DFT results

formula	space group	functional	result
KNaLiP	R3m	PBEsol	unit-cell volume (hexagonal axes, 12 atoms) 309.9 Å³
Fr2PtSb2	Cmcm	r2SCAN	unit-cell volume (20 atoms) 838.2 Å³
Hg3GaBr	C2	r2SCAN+rVV10	unit-cell volume 532.2 Å³; number of atoms in the cell 20
K2Pm2ZrS6	C2/m	r2SCAN+rVV10	unit-cell volume 610.1 Å³; number of formula units Z 2; volume per atom 27.73 Å³
RbNaGeF6	P312	r2SCAN	unit-cell volume (Z = 1) 154.3 Å³; volume per atom 17.15 Å³
Ag4Cu	I4/m	PBEsol	unit-cell volume 156.6 Å³; number of formula units Z 2; volume per atom 15.66 Å³
Ti2MoNi	Fm-3m	PBEsol	unit-cell volume (16 atoms) 224.8 Å³
SiSn	P-6m2	r2SCAN	unit-cell volume 108.5 Å³; number of formula units Z 2; volume per atom 27.12 Å³
silver bismuth telluride (AgBiTe2)	P3m1	rev-vdW-DF2	unit-cell volume (4 atoms) 131.8 Å³; volume per atom 32.94 Å³
Ba2Bi3	Immm	PBEsol	unit-cell volume (Z = 2) 375.5 Å³
Sr3CaLi2	P4/mmm	WC	unit-cell volume (6 atoms) 232.3 Å³
HfZr4TiSn2	C2/m	GAM	unit-cell volume 346.4 Å³; number of formula units Z 2
Li2CaHgCl6	R3	r2SCAN	unit-cell volume (hexagonal axes) 682.5 Å³; number of atoms in the cell 30; volume per atom 22.75 Å³
KNiO2	C2/m	r2SCANh	unit-cell volume (Z = 4) 273.1 Å³
K3H2F	P-3m1	r2SCAN+D3(BJ)+SOC	unit-cell volume (6 atoms) 123.0 Å³; volume per atom 20.51 Å³
CdMg3O4	Pm	MACE-MPA-0 (machine-learned potential)	unit-cell volume 106.0 Å³; number of formula units Z 1
BaCa3CdTe5	Cm	PET-OMAD-S+D3(BJ) (machine-learned potential)	unit-cell volume 615.7 Å³; number of atoms in the cell 20; volume per atom 30.79 Å³
LuScMn4C4	F222	HSE06	unit-cell volume 426.5 Å³; number of atoms in the cell 40
hexagonal iron germanide	-	PET-OMat-S (machine-learned potential)	unit-cell volume (Z = 3) 86.43 Å³
zinc metasilicate (ZnSiO3)	Cm	PBEsol	unit-cell volume 199.0 Å³; number of atoms in the cell 20
HgCu2Bi	Pmmn	HSE06	unit-cell volume 161.1 Å³; number of atoms in the cell 8; volume per atom 20.13 Å³
U3(BO3)2Cl12	R-3	r2SCAN+rVV10	unit-cell volume (hexagonal axes, 69 atoms) 1792 Å³
Sc2NiSb2	Pn-3m	r2SCAN	unit-cell volume 219.3 Å³; number of atoms in the cell 10
UAu2Zn2	I4/mmm	PBE	unit-cell volume (Z = 2) 201.5 Å³